Compound; Symmetry; Theory; Mixing energy relative to Ag2HgSnS2Se2 and Ag2CdSnS2Se2 in the P1 structure [meV atom⁻¹]
Ag6Cd2HgSn3S6Se6; P1; HSE06 hybrid DFT; -0.756